First-principles data

formula	symmetry	case	theory	remark	result
K₃SbO₄	P4̄3n	under biaxial strain of -1.5% in the (001) plane	TPSSh	-	computed band-gap energy 4.06 eV
NbCrO₄	I4₁md	-	HSE	-	volume 10.8 Å³ per atom
Ga₈Co₂Mn	Cmmm	(100) surface	r²SCAN	-	E_surf 1.03 J/m^2
cubic ZnKF₃	-	under biaxial strain of +1.5% in the (001) plane	GW (G0W0@r2SCAN)	-	computed direct band gap 9.440 eV
Hf₈C₃N₄	C2/m	-	r²SCAN	-	volume 12.7 Å³ per atom
Pd2CuZn	Fm-3m	-	r²SCAN	-	bulk modulus B0 170 GPa
amorphous 35.1Nb₂O₅–32.4GeO₂–32.4TiO₂ (mol%)	-	-	r2SCAN+rVV10	a learned potential made the glass	ρ 4.073 g/cc; Young's modulus 75.506 GPa; mean cation coordination number 5.185; mean bond length 1.898 Å; energy of formation -2.682 eV per atom
Pd₃Co₄	I4/mmm	-	r²SCAN	-	elastic shear modulus 84 GPa; Young's modulus 219 GPa